Simulation summary

GdHO (gadolinium hydride oxide) (space group No. 62) | r2SCAN | magnetic moment 0.00 μB per formula unit
B3ON2F (space group No. 1) | r²SCAN+rVV10 | magnetic moment 0.00 μB per formula unit